First-principles data

Compound & Space group & Functional & Result \\
\hline
NaTl2TiI6 & P1 & r2SCAN+U+rVV10 & Ti magnetic moment 0.96 μ_B \\
Sr2NiRuO6 & P4/mnc & r2SCAN+U & Ni magnetic moment 1.72 μ_B; Ru magnetic moment 1.11 μ_B \\
PdPt$_8$ & I4/mmm & r2SCAN & Pd magnetic moment 0.37 μ_B \\
(NH4)2VOF4 & Pna21 & r2SCAN+U+rVV10 & V magnetic moment 0.73 μ_B; O magnetic moment -0.11 μ_B \\
KNaUBr$_6$ & P-31c & r2SCAN+U & U magnetic moment 1.97 μ_B \\
CoNi$_2$Zn & Pmmm & r2SCAN & Co magnetic moment 2.02 μ_B; Ni magnetic moment 0.51 μ_B \\
Ca3Np2PuN6 & C2/m & r2SCAN & Np magnetic moment 2.58 μ_B; Pu magnetic moment 3.92 μ_B \\
Mn$_5$Cr(PO$_4$)$_6$ & P1 & r2SCAN+U & Cr magnetic moment -2.38 μ_B \\
NaYb(CO$_3$)F$_2$ & Pnma & r2SCAN & Yb magnetic moment 0.94 μ_B \\
BaMn(SO4)2 & R-3 & r2SCAN+U & Mn magnetic moment 4.33 μ_B \\
NaPtTeO6 & P-31c & r2SCAN & Pt magnetic moment 0.28 μ_B; O magnetic moment 0.10 μ_B \\
cobaltous perchlorate (Co(ClO$_4$)$_2$) & R-3 & r2SCAN+rVV10 & Co magnetic moment 2.59 μ_B \\
Ba$_{12}$MgZn$_5$ & Immm & r2SCAN & Mg magnetic moment 0.06 μ_B \\
Y$_2$Ni$_2$Al$_3$ & C2/m & r2SCAN & Y magnetic moment 0.07 μ_B; Ni magnetic moment 0.09 μ_B \\
Yb$_2$CuWO$_6$ & C2/m & r2SCAN+U & Yb magnetic moment 0.48 μ_B; Cu magnetic moment 0.08 μ_B; W magnetic moment -0.03 μ_B \\
NiPt$_2$Ag & R-3m & r2SCAN & Ni magnetic moment 1.11 μ_B; Pt magnetic moment 0.19 μ_B \\
Na3ScNp2S6 & C2/m & r2SCAN & Sc magnetic moment 0.07 μ_B; Np magnetic moment 3.61 μ_B \\
MnH10C8O12 & P-1 & r2SCAN+U+rVV10 & Mn magnetic moment 4.27 μ_B \\
La$_2$Y$_2$Si$_2$O & I4/mmm & r2SCAN & La magnetic moment 0.19 μ_B; Y magnetic moment 0.03 μ_B \\
Ba$_2$RhZrO$_6$ & Fm-3m & r2SCAN & Rh magnetic moment 0.49 μ_B; O magnetic moment 0.07 μ_B \\
BaMo$_2$(PO$_4$)$_3$ & R-3c & r2SCAN+U & Mo magnetic moment 1.47 μ_B \\
LiCuNiF$_6$ & P4$_2$nm & r2SCAN+U & Cu magnetic moment 1.19 μ_B; Ni magnetic moment -1.67 μ_B \\
ZrNi$_4$Ru & F-43m & r2SCAN & Zr magnetic moment -0.19 μ_B; Ni magnetic moment 0.56 μ_B; Ru magnetic moment 1.04 μ_B \\
LaCeSe2S & Cmcm & r2SCAN+rVV10 & Ce magnetic moment 0.99 μ_B \\
Tl$_2$CrPaSe$_4$ & P2/m & r2SCAN+rVV10 & Cr magnetic moment 3.62 μ_B; Pa magnetic moment 0.83 μ_B \\
BaAg$_2$NpBr$_8$ & P-1 & r2SCAN+rVV10 & Np magnetic moment 2.98 μ_B \\
CsCeSiSe$_4$ & P2$_1$2$_1$2$_1$ & r2SCAN+rVV10 & Ce magnetic moment 1.01 μ_B \\
Na$_3$PuO$_4$(OH)$_2$ & Fdd2 & r2SCAN+U & Pu magnetic moment 1.04 μ_B \\
Ni$_8$RhIr$_2$ & C2/m & r2SCAN & Rh magnetic moment 0.89 μ_B; Ir magnetic moment 0.65 μ_B \\
Co$_2$HfNb$_4$Se$_{12}$ & C2/m & r2SCAN+rVV10 & Co magnetic moment 0.03 μ_B; Hf magnetic moment 0.06 μ_B \\
Na$_3$CrV$_2$S$_6$ & C2/m & r2SCAN & Cr magnetic moment 2.83 μ_B; V magnetic moment 1.77 μ_B \\
Cs$_3$Li$_2$PuCl$_9$ & P-3m1 & r2SCAN+U & Pu magnetic moment 3.86 μ_B \\